We ran PBE on SnGeSi4O12 (C2) and found that its cell volume (Z = 2) is 512.2 Å³.
We ran SevenNet-0 (machine-learned potential) on calcium magnesium tin oxide (CaMgSnO4) (No. 107) and found that its cell volume is 189.4 Å³ and its number of formula units Z is 2.
When K8(O2)(PO4)2 (No. 12) is calculated with r2SCAN, the cell volume (Z = 2) is 699.2 Å³.
We ran r2SCAN on K6Na3Rh2O9 (P-1) and found that its cell volume (20 atoms) is 333.6 Å³ and its volume per atom is 16.68 Å³.
When Al2SiO5 (Pnnm) is calculated with r2SCAN, the cell volume (Z = 4) is 342.1 Å³.
When GaInAsBi (No. 25) is calculated with PET-OMat-S (machine-learned potential), the cell volume is 126.3 Å³, the number of formula units Z is 1 and the volume per atom is 31.58 Å³.
When nickel tin telluride (NiSnTe2) (No. 166) is calculated with rSCAN, the cell volume (hexagonal axes, 12 atoms) is 287.4 Å³.
We ran r2SCAN on Co2ZnAl intermetallic (No. 225) and found that its cell volume is 183.7 Å³ and its number of atoms in the cell is 16.
When Pu2Hf2O5S2 (I4/mmm) is calculated with r2SCAN, the cell volume is 374.7 Å³ and the number of formula units Z is 2.
When CaLa7Zn2 intermetallic (No. 38) is calculated with PBEsol, the cell volume (20 atoms) is 622.7 Å³ and the volume per atom is 31.14 Å³.
When Sr3CaO4 (Pm-3m) is calculated with MACE-MPA-0 (machine-learned potential), the cell volume (8 atoms) is 134.2 Å³.
When Pd5CdP (P4/mmm) is calculated with HSEsol, the cell volume (Z = 1) is 104.8 Å³.
We ran PBEsol on lutetium copper oxide (Lu2CuO4) (No. 139) and found that its cell volume is 162.9 Å³, its number of atoms in the cell is 14 and its volume per atom is 11.64 Å³.
When ScCm(BO3)2 (No. 148) is calculated with r2SCAN, the cell volume (hexagonal axes, 30 atoms) is 342.9 Å³ and the volume per atom is 11.43 Å³.
When ordered Si0.5Ge0.5 (No. 44) is calculated with PBEsol, the cell volume is 257.3 Å³ and the number of atoms in the cell is 12.
We ran r2SCAN on CaAg2Au3 intermetallic (No. 160) and found that its cell volume (hexagonal axes, Z = 3) is 356.8 Å³ and its volume per atom is 19.82 Å³.
We ran r2SCAN on Rh4AuMg3 intermetallic (No. 141) and found that its cell volume is 477.5 Å³, its number of formula units Z is 4 and its volume per atom is 14.92 Å³.
When thallium tin chloride (TlSnCl3) (No. 9) is calculated with r2SCAN+rVV10, the cell volume (20 atoms) is 593.6 Å³.
We ran PBEsol on WPO4F (No. 15) and found that its cell volume is 375.6 Å³ and its number of formula units Z is 4.
When LuIn3GaN5 (R3m) is calculated with r2SCAN, the cell volume (hexagonal axes, Z = 3) is 448.7 Å³.
We ran r2SCAN on indium tin gallium telluride (InSnGaTe3) (No. 42) and found that its cell volume is 706.5 Å³, its number of atoms in the cell is 24 and its volume per atom is 29.44 Å³.
We ran r2SCAN on PtCu3 intermetallic (No. 221) and found that its cell volume (Z = 1) is 50.00 Å³.
We ran BEEF-vdW on Ge2SnS3 (P-3m1) and found that its cell volume (6 atoms) is 134.2 Å³.
When Co4Pd3 intermetallic (No. 139) is calculated with EAM (force field), the cell volume (14 atoms) is 180.1 Å³.